First-principles data

NiSnTe (space group Pmn2$_{1}$, orthorhombic) by r²SCAN -> number of 5s electrons per tellurium atom in filled states 1.8, occupied Te 5s band center relative to the Fermi level -11.87 eV, number of 5p electrons per tellurium atom in filled states 4.3, occupied Te 5p band center relative to the Fermi level -3.63 eV
PaPuSe4 (space group P4/mmm) by r2SCAN+rVV10 -> principal component of the electric field gradient at the selenium site -4.39 ×10²¹ V/m², η$_{Q}$(Se) 0.71
AlSiCN (space group P3m1, trigonal), temperature: 300 by r²SCAN -> lattice thermal conductivity κ$_{L}$ in the c direction at 300 K from the phonon BTE with the r2SCAN functional 233.28 W m-1 K-1
Ca$_{5}$In$_{2}$Sb$_{6}$ (space group Pbam, orthorhombic), 300 K by r2SCAN+rVV10 -> upper cut-off frequency enclosing 50% of the integrated spectral thermal conductivity κ(ω) for 100 nm grains 43 cm-1, upper cut-off frequency enclosing 90% of the integrated spectral thermal conductivity κ(ω) for 100 nm grains 101 cm-1
Ba$_{9}$In$_{4}$ (space group I4/m, tetragonal), (101) face, thickness t = 5.4 Å by r²SCAN -> electronic density of states near the Fermi level (within about 0.2 eV) 0.768 states/eV per atom
In$_{0.1875}$Al$_{0.0625}$Ga$_{0.75}$N/gallium nitride on GaN(10−10) by HSE06 + spin-orbit coupling -> CBO (GaN − In$_{0.1875}$Al$_{0.0625}$Ga$_{0.75}$N) 0.389 eV, calculated band gap of In$_{0.1875}$Al$_{0.0625}$Ga$_{0.75}$N 2.707 eV, calculated band gap of GaN 3.222 eV
ScInBr$_{4}$ (space group C2/m, monoclinic) by r2SCAN+rVV10 -> calculated min. direct gap 1.64 eV
WFe$_{5}$Al$_{4}$ (space group P4/mmm, tetragonal) by r²SCAN -> maximum integrated spin magnetization within an atomic sphere 2.23 Bohr magnetons
Ni$_{2}$Ge (space group P6$_{3}$/mmc, hexagonal), (11-20) face, Ni$_{2}$Ge termination above Ni$_{2}$Ge by r²SCAN -> surface formation energy 1.4 J m-2
MoNbPd$_{4}$ (space group Pmmm, orthorhombic) by r²SCAN -> enthalpy of formation -0.3 eV per atom
Sr$_{7}$Re$_{4}$O$_{19}$ (space group C2/m, monoclinic) by r²SCAN -> enthalpy of formation -2.6 eV per atom
C$_{8}$H$_{20}$NiO$_{4}$P$_{2}$S$_{4}$ (space group P2$_{1}$/c, monoclinic) by r2SCAN+rVV10 -> distance to the convex hull 96 meV atom⁻¹, energy of cohesion 4.13 eV per atom, crystal density 1.71 g/cc
Al0.25In0.75As/In0.8125Al0.1875As0.6875P0.3125 on Al0.25In0.75As(001) by HSE06 + spin-orbit coupling -> CBO (In0.8125Al0.1875As0.6875P0.3125 − Al0.25In0.75As) 0.0557 eV, VBO (Al0.25In0.75As − In0.8125Al0.1875As0.6875P0.3125) 0.0595 eV, calculated band gap of Al0.25In0.75As 0.851 eV, calculated band gap of In$_{0.8125}$Al$_{0.1875}$As$_{0.6875}$P$_{0.3125}$ 0.966 eV
Ag$_{5}$Co$_{3}$F$_{12}$ (space group P-62m, hexagonal) by r2SCAN+U -> mean Bader basin volume V$_{Bader}$ of Ag 17.7 Å3, mean Bader basin volume V$_{Bader}$ of Co 8.7 Å3, mean Bader basin volume V$_{Bader}$ of F 12.4 Å3
Zr2Ni9Sn (space group P4/mmm) by r²SCAN -> bulk modulus B 187 GPa
In$_{2}$(C$_{2}$O$_{4}$)(SeO$_{3}$)$_{2}$·4H$_{2}$O (space group P-1, triclinic), (010) face, H termination above O, from the bulk band edges by r2SCAN+rVV10 -> surface EA 2.9 eV